First-principles data

Task: estimate the linear response in r²SCAN result for Sc3NiSi3 [C2/m].
Answer: electron-phonon mass enhancement parameter λ 0.33